Computed values

[r2SCAN] PbZr₃O₈ (I4̄2m, #121): maximum polar LO phonon wavenumber = 702 cm-1